{"formula": "Ti4In2ON", "sg": "P-3m1", "xc": "r2SCAN", "net moment [μB/formula unit]": 0.00}
{"formula": "Ge2As2Te5", "sg": "P-3m1", "xc": "r2SCAN+D4", "net moment [μB/formula unit]": 0.00}
{"formula": "Li2AlBS4", "sg": "I-4", "xc": "r2SCAN", "net moment [μB/formula unit]": 0.00}
{"formula": "CaCu4As2", "sg": "R-3m", "xc": "r2SCAN", "net moment [μB/formula unit]": 0.00}